Calculated properties

r2SCAN meta-GGA run on NaLa5Te8 (space group I-4) finished: unit cell volume = 921.2 Å³, number of atoms in the cell = 28